Computed values

DFT (r2SCAN) gives tetragonal Ba2CuAu4Ga3 (space group P-4m2) a distance to the convex hull of 44 meV/atom, a cohesive energy Ec of 3.57 eV atom⁻¹, an electronic density of states at the Fermi level N(EF) of 0.53 per eV per atom, a bare electronic specific heat coefficient γ of 12.5 mJ/(mol K²), a ρ of 9.86 g/cc and an energy of formation including the spin-orbit interaction of -0.563 eV atom⁻¹.

r2SCAN+rVV10 predicts that orthorhombic Sr2MgSb2 (space group Cmc21) has a constant-volume heat capacity at 50 K of 56.0 J/(mol K), a constant-volume heat capacity at 100 K of 95.0 J/(mol K), a constant-volume heat capacity at 200 K of 115.5 J/(mol K), a constant-volume heat capacity at 298 K of 120.5 J/(mol K), a constant-volume heat capacity at 600 K of 123.5 J/(mol K) and a constant-volume heat capacity at 1000 K of 124.5 J/(mol K).

PBEsol+DMFT gives monoclinic CrTi2HfC4 (space group Cm) a coefficient of the T-linear term in the electronic heat capacity of 20.920 mJ/(mol K²).

PBEsol, harmonic, at constant volume gives trigonal cesium scandium molybdate (CsScMo2O8) (space group P-3m1) a harmonic lattice specific heat at 298 K computed with the PBEsol functional of 229 J/(mol K).